Crystal & Space group & Case & Method & Remark & Result \\
\hline
Ti₂TaSe₄Te₂ & P3m1 & +2% (0001) biaxial strain, out-of-plane dimension fixed & rMS-RPBEl & doubtful: the average over energy may be far from the value at the Fermi level itself, and can even change the other way & electronic density of states near the Fermi level (within about 0.2 eV) 0.716 states/eV per atom \\
ZnTiSb & P4/nmm & - & r2SCAN meta-GGA & - & μ_Ti 0.27 μ_B \\
CaSnSe2 & R-3m & - & r2SCAN+rVV10 & - & elastic shear modulus 32 GPa; Young's modulus 79 GPa \\
AlScCO & P6₃mc & - & r2SCAN+SOC & - & undoped Seebeck coefficient at 900 K in the density-of-states scattering model -22 μV/K \\
Gd(SH)3 & P63/m & - & r2SCAN meta-GGA & - & density of states effective mass for electrons 3.6 m_e; effective density of states in the conduction band at 300 K 1.7e+20 cm^-3; energy separation to the next conduction band of the same spin 0.02 eV; separation between the spin-up and spin-down conduction band minima 0.08 eV; effective mass of holes 0.77 m_e; valence band DOS mass 0.77 m_e \\
Ba5Sb4 & Cmce & Se on Sb's site, site 8d at 0.2 0 0 & r2SCAN+rVV10 with HSE06 band edges & - & ε(0/+1) − Ev 0.35 eV; Ec − ε(0/+1) 0.38 eV; ε(−1/0) − Ev 0.44 eV; Ec − ε(−1/0) 0.29 eV \\
In₃AgPt₂YLa₂ & Amm2 & - & r2SCAN meta-GGA & - & plasma frequency ωp 3.42 eV; √⟨v_F²⟩ 4.75 ×10⁵ m/s; ρ·λ 22.1 ×10⁻¹⁶ Ω m²; ωp,min 2.33 eV; max. plasma freq. 4.90 eV; best-axis ρλ 11.2 ×10⁻¹⁶ Ω m² \\
orthorhombic tungsten monoboride & - & dilute Cu solute & r2SCAN meta-GGA & it replaces W & ΔH_soln (at solute saturation) 0.97 eV; relaxation volume ΔV_rel -2.0 Å³ per solute atom \\
AlTa₃C₂ & P6₃/mmc & - & r2SCAN meta-GGA & - & 450 nm reflectance 57 %; 550 nm reflectance 61 %; 633 nm reflectance 57 %; 650 nm reflectance 56 % \\
Ga₁₂Mg & Im3̄ & - & r2SCAN meta-GGA & - & main component Vzz of the EFG tensor at Mg 0.00 ×10²¹ V/m²; main component Vzz of the EFG tensor at Ga 1.79 ×10²¹ V/m²; Ga-site field-gradient asymmetry parameter 0.40; magnitude of e²qQ/h at the Ga site 7.39 MHz; highest Ga NQR frequency 3.79 MHz \\
SnSi5 & Imm2 & - & DFT (PBEsol) & - & compression modulus 82 GPa \\
K2CuP & Cmcm & - & r2SCAN meta-GGA & - & elastic shear modulus 12 GPa; Young's modulus 32 GPa \\